At the MACE-MPA-0 (machine-learned potential) level, tetragonal MoWO$_5$ [I4mm, no. 107] shows a volume of the conventional unit cell of 263.9 Å³ and a number of atoms in the cell of 14. According to r2SCAN, tetragonal BaMgAsF [P4/nmm, no. 129] has a volume of the conventional unit cell of 185.7 Å³ and a number of formula units Z of 2.